Calculated properties

| Crystal | Space group | Case | lab value | Functional | Remark | Strong-absorption edge at α = 10 × 10⁴ cm⁻¹ [eV] | R(589 nm) [%] | 589 nm refractive index | 589 nm extinction coefficient | 193 nm refractive index | 193 nm extinction coefficient |
|---|---|---|---|---|---|---|---|---|---|---|---|
| YLuAl2O6 | P-3m1 | - | - | HSE06 hybrid DFT | - | 6.792 | 8.815 | 1.845 | 0.000 | 2.209 | 0.072 |
| HBr3 | P2_1/m | - | - | ωB97X | - | 7.037 | 6.837 | 1.708 | 0.000 | 1.983 | 0.000 |
| Zn3Al2S5Se | R3 | under biaxial strain of +3% in the (0001) plane | - | HSE06 hybrid DFT | - | 4.438 | 15.01 | 2.265 | 0.000 | 2.788 | 1.534 |
| beta-MoSi2 | P6_222 | under uniaxial strain of -0.5% in the [11-20] direction | unstrained MoSi2 (C11b, I4/mmm): refractive index 2.282 (single crystal, at 288.3 nm, along c, ellipsometry) | HSE06 hybrid DFT | - | 1.698 | 50.76 | 5.695 | 1.199 | 3.228 | 3.453 |
| Cu4In4Se5S3 | Imm2 | - | - | r2SCAN meta-GGA | - | 1.663 | 26.93 | 2.905 | 0.809 | 1.822 | 1.713 |
| Cs4NaLiB2P4 | Cm | - | - | r2SCAN meta-GGA | - | 2.419 | 22.42 | 2.799 | 0.004 | 1.755 | 0.912 |
| triclinic Sr2MgMoO6 | - | - | - | DFT (PBEsol) | - | 2.813 | 19.39 | 2.574 | 0.000 | 2.121 | 0.084 |
| FeO4 | C2/c | 1.5 GPa | - | HSE06+D3 | - | 2.189 | 30.57 | 3.435 | 0.347 | 1.935 | 1.508 |
| lithium niobate-type ZnGeO3 | - | - | - | r2SCANh | - | 4.893 | 10.96 | 1.990 | 0.000 | 2.235 | 0.307 |
| Zn4HfGeO8 | C2/m | - | - | HSE06 hybrid DFT | - | 5.497 | 9.529 | 1.893 | 0.000 | 2.197 | 0.237 |
| Rb2Ag2HfSe4 | C222 | - | - | r2SCAN meta-GGA | - | 3.127 | 18.54 | 2.512 | 0.000 | 2.022 | 1.100 |
| Cu2CdSiS4 | Pmn21 | at 2.5 GPa | - | HSE12 | - | 4.270 | 18.70 | 2.524 | 0.000 | 2.628 | 1.208 |
| double perovskite Ba2NiMoO6 | Fm-3m | - | - | DFT (PBEsol) | - | 2.004 | 33.06 | 3.429 | 0.934 | 2.033 | 0.544 |
| YScTa2O8 | P2 | - | - | CAM-B3LYP | - | 9.199 | 9.172 | 1.869 | 0.000 | 2.060 | 0.000 |
| Pb2Cd3SnS6 | P3m1 | in the unit cell of Pb2Cd3SnSe6 | - | r2SCAN meta-GGA | doubtful: a control may not isolate what it is meant to, or may not be quite as described | 1.906 | 36.46 | 3.883 | 0.774 | 1.322 | 1.619 |
| SrHfPb2O6 | F-43m | - | - | HSE06 hybrid DFT | - | 4.960 | 13.53 | 2.163 | 0.000 | 1.971 | 1.253 |
| Mg3ZnS3Te | Pm | - | - | PBE0 | - | 4.735 | 13.52 | 2.163 | 0.000 | 2.769 | 1.196 |
| Sb2SO6 | Ccce | - | - | Hartree-Fock | - | 10.35 | 7.960 | 1.786 | 0.000 | 1.914 | 0.000 |
| Ba2AgLiTe2F2 | P-4m2 | applied [001]–[100] shear of +6.75% | - | evGW@r2SCAN | - | 4.279 | 14.91 | 2.258 | 0.000 | 2.311 | 1.931 |
| Tl3WO3F3 | R3 | - | - | SCAN+rVV10 | - | 3.906 | 14.04 | 2.199 | 0.000 | 2.054 | 1.199 |
| Sr2TiPtO6 | Fm-3m | - | - | optB88-vdW | - | 2.513 | 26.47 | 3.115 | 0.117 | 1.646 | 1.204 |
| Ca2MgSe3 | Immm | - | - | WC | - | 3.293 | 22.93 | 2.838 | 0.000 | 2.036 | 2.331 |
| Be2Zn2STe3 | Pmm2 | at 1 GPa | - | B1WC | - | 3.660 | 21.87 | 2.757 | 0.000 | 2.217 | 2.740 |
| RaPtCl6 | R-3m | (0001) plane strained biaxially by +1.5%, remaining dimensions unchanged | - | r2SCAN meta-GGA | - | 2.643 | 17.69 | 2.451 | 0.042 | 1.430 | 0.110 |